AlCu6Si (Pmm2) by DFT-r2SCAN → shear modulus 64.1 GPa, Young's modulus 169 GPa, Poisson ratio 0.32, density 7.66 g/cm³, hydrostatic bulk modulus 157 GPa, universal anisotropy index 0.15